Calculated properties

Calculations on RuN₄ (space group P1̄, #2) with r2SCAN+D3(BJ) yield a conventional cell volume of 41.80 Å³, a number of atoms in the cell of 5 and a volume per atom of 8.360 Å³.
With DFT-PBEsol, we obtain for Pb₃SnTi₂O₉ (space group Pm, #6) a unit-cell volume (Z = 1) of 193.3 Å³.
With DFT-r2SCAN, we obtain for FeNiRuGe (space group F4̄3m, #216) a unit cell volume of 201.3 Å³, a number of atoms in the cell of 16 and a volume per atom of 12.58 Å³.
With DFT-PBEsol, we obtain for Ga₇NP₃As₃ (space group R3m, #160) a unit cell volume (hexagonal axes) of 835.5 Å³ and a number of formula units Z of 3.
Calculations on NaWO2N (space group Pmc21) with r2SCAN+rVV10 yield a volume of the conventional unit cell (Z = 4) of 232.0 Å³.
With r2SCAN+rVV10, we obtain for TiVGe (space group P4/nmm) a volume of the unit cell (6 atoms) of 89.52 Å³.
With SevenNet-0 (machine-learned potential), we obtain for MgZn5O6 (space group Cm) a volume of the unit cell (24 atoms) of 297.1 Å³.
Calculations on orthorhombic SrCuO₂ with DFT-r2SCAN yield a volume of the unit cell of 215.7 Å³, a number of formula units Z of 4 and a volume per atom of 13.48 Å³.
Calculations on ScVRe (space group Imma, #74) with DFT-r2SCAN yield a cell volume V (12 atoms) of 202.3 Å³ and a volume per atom of 16.86 Å³.
With MACE-MPA-0 (machine-learned potential), we obtain for SrCu₃S₄ (space group Cmmm, #65) a conventional cell volume (16 atoms) of 358.7 Å³.
Calculations on Ag2AlGaS4 (space group C2) with PET-OMAD-S (machine-learned potential) yield a unit cell volume of 333.0 Å³ and a number of formula units Z of 2.
With DFT-PBEsol, we obtain for Ir₂NiCoAl₄ (space group Cmmm, #65) a unit-cell volume of 199.4 Å³, a number of formula units Z of 2 and a volume per atom of 12.46 Å³.
With PET-OMat-S (machine-learned potential), we obtain for CaMnFeP₂ (space group I4̄m2, #119) a volume of the conventional unit cell (10 atoms) of 147.2 Å³.
Calculations on CuAu-type copper indium disulfide with HISS yield a cell volume V of 84.94 Å³ and a number of atoms in the cell of 4.
Calculations on ZrTi3Si4 (space group Pmmm) with MACE-MPA-0 (machine-learned potential) yield a cell volume of 123.6 Å³, a number of formula units Z of 1 and a volume per atom of 15.45 Å³.
Calculations on Ti₂MoIr₃Si₃ (space group Amm2, #38) with PET-OMat-S (machine-learned potential) yield a volume of the conventional unit cell of 261.6 Å³ and a number of atoms in the cell of 18.
With DFT (LDA), we obtain for MgZrRhIn (space group F4̄3m, #216) a cell volume of 284.3 Å³, a number of formula units Z of 4 and a volume per atom of 17.77 Å³.
With DFT-PBEsol, we obtain for Sr₃Fe₂O₄I₂ (space group I4/mmm, #139) a unit cell volume of 418.9 Å³ and a number of atoms in the cell of 22.
With DFT-r2SCAN, we obtain for Zr2TiIr2In3 (space group Amm2) a unit cell volume (Z = 2) of 309.6 Å³.
With DFT-PBEsol, we obtain for LiTiRuGe (space group F4̄3m, #216) a volume of the conventional unit cell of 215.0 Å³, a number of formula units Z of 4 and a volume per atom of 13.44 Å³.
Calculations on VSnS3Se (space group P3m1) with PBE+D3(BJ) yield a volume of the conventional unit cell of 123.3 Å³ and a number of formula units Z of 1.
Calculations on cubic indium mononitride with DFT-r2SCAN yield a unit cell volume (8 atoms) of 125.4 Å³ and a volume per atom of 15.67 Å³.
Calculations on Cs₂Ag₂TiS₄ (space group P4₂/mcm, #132) with SCAN yield a cell volume (Z = 2) of 499.0 Å³.
With r2SCAN+rVV10, we obtain for LaZnInTe3 (space group Cmcm) a unit cell volume of 795.8 Å³ and a number of atoms in the cell of 24.
Calculations on GaAl₂N₃ (space group I4/mmm, #139) with PET-MAD-S 1.6 (machine-learned potential) yield a volume of the conventional unit cell of 103.6 Å³ and a number of formula units Z of 2.
With DFT-r2SCAN, we obtain for AgNb₁₄O₃₆ (space group Immm, #71) a cell volume V (102 atoms) of 1440 Å³.
With DFT-PBEsol, we obtain for scheelite-type barium tungsten oxide a volume of the conventional unit cell of 394.4 Å³, a number of atoms in the cell of 24 and a volume per atom of 16.44 Å³.
With r2SCANh, we obtain for orthorhombic zinc monoantimonide (space group Pbca, #61) a unit cell volume of 390.1 Å³, a number of atoms in the cell of 16 and a volume per atom of 24.38 Å³.
With DFT-HSE06, we obtain for ordered LaCd₀.₅Zn₀.₅AsO (space group P4̄m2, #115) a conventional cell volume (8 atoms) of 160.0 Å³ and a volume per atom of 20.00 Å³.
Calculations on ordered Hf₀.₅Zr₀.₅O₂ (space group Pc, #7) with DFT-PBEsol yield a unit cell volume of 137.5 Å³ and a number of atoms in the cell of 12.
With DFT-r2SCAN, we obtain for La₂Ag₃AuAl₄ (space group P4̄m2, #115) a unit cell volume of 212.1 Å³ and a number of atoms in the cell of 10.
With r2SCAN+rVV10, we obtain for beta-stannous selenide (space group Cmcm, #63) a unit-cell volume (Z = 4) of 211.5 Å³ and a volume per atom of 26.44 Å³.